HSE06 gives orthorhombic SrB4S7 (Pmn21) a magnetic moment per formula unit of 0.00 μB.
r2SCAN+SOC predicts that tetragonal MnPt (P4/mmm) has a magnetic moment per formula unit of 0.00 μB.
r²SCAN predicts that rhombohedral SrCo12B6 (R-3m) has a magnetic moment per formula unit of 10.3 μB.
r²SCAN gives LiAgO2 (P42/mmc) a magnetic moment per formula unit of 0.00 μB.
PBE predicts that tetragonal PrSi2 (I41/amd) (remark: 4f moments left out) has a magnetic moment per formula unit of 0.00 μB.
r²SCAN gives cubic Ir2BeSi (Fm-3m) a magnetic moment per formula unit of 0.00 μB.
r²SCAN predicts that tetragonal LaZn2Al2 (I4/mmm) has a magnetic moment per formula unit of 0.00 μB.
r²SCAN gives tetragonal Ni12CuSb3 (P4/mmm) a magnetic moment per formula unit of 1.33 μB.
PBE predicts that cubic V3MoRu2B (Fd-3m) has a magnetic moment per formula unit of 0.00 μB.
PBE+D3(BJ) gives orthorhombic MnFeSeTe (Pmm2) (remark: another spin order may be lower) a magnetic moment per formula unit of 3.71 μB.
MS2 predicts that tetragonal MnIrGa2 (P4/mmm) (remark: another spin order may be lower) has a magnetic moment per formula unit of 2.43 μB.
r²SCAN predicts that hexagonal EuNi2Pt3 (P6/mmm) has a magnetic moment per formula unit of 5.07 μB.
r²SCAN predicts that tetragonal LiHg2AlPo4 (I-4) has a magnetic moment per formula unit of 0.00 μB.
PBEsol predicts that monoclinic Co2SiWO7 (Cm) (remark: another spin order may be lower) has a magnetic moment per formula unit of 6.00 μB.
r2SCAN+rVV10 predicts that Sc5TaC4 (Cm) has a magnetic moment per formula unit of 0.69 μB.
r2SCAN+rVV10 gives orthorhombic CuHg2InTe4 (Pmn21) a magnetic moment per formula unit of 0.00 μB.
r²SCAN predicts that monoclinic MnAg8Cu2 (C2/m) (remark: another spin order may be lower) has a magnetic moment per formula unit of 4.38 μB.
r2SCAN+rVV10 gives tetragonal KGaSb2 (P42/mnm) a magnetic moment per formula unit of 0.00 μB.
optB88-vdW gives tetragonal MnCo2Pt9 (P4/mmm) a magnetic moment per formula unit of 9.63 μB.
vdW-DF-cx gives orthorhombic BaHgTeSe (Cmc21) a magnetic moment per formula unit of 0.00 μB.
r2SCAN+U predicts that monoclinic Cs4MoF7 (C2/m) has a magnetic moment per formula unit of 0.00 μB.
HSE06 predicts that rhombohedral BaSnIr2O6 (R-3) has a magnetic moment per formula unit of 0.00 μB.
PBEsol+SOC gives monoclinic NiAlF6 (C2/m) (remark: another spin order may be lower) a magnetic moment per formula unit of 1.00 μB.
r²SCAN gives Na2MgIn7 (P-4m2) a magnetic moment per formula unit of 0.00 μB.
r²SCAN predicts that rhombohedral TiNb5C4 (R-3m) has a magnetic moment per formula unit of 0.00 μB.
SOGGA predicts that monoclinic IrRhCo10Ni2 (Pm) (remark: another spin order may be lower) has a magnetic moment per formula unit of 18.48 μB.
r²SCAN gives monoclinic Ca3ScAlSb4 (C2) a magnetic moment per formula unit of 0.00 μB.
r²SCAN gives monoclinic Pd48SiP15 (Cm) a magnetic moment per formula unit of 0.00 μB.
r2SCAN+rVV10 predicts that cubic PbLu4Se3 (Pm-3m) has a magnetic moment per formula unit of 0.00 μB.
r²SCAN predicts that Ac4Pt3Te (P63/mmc) has a magnetic moment per formula unit of 0.00 μB.
r²SCAN gives orthorhombic MnFe2In3 (Cmmm) a magnetic moment per formula unit of 0.00 μB.
r2SCAN+rVV10 gives rhombohedral SnGe7Te8 (R3m) a magnetic moment per formula unit of 0.00 μB.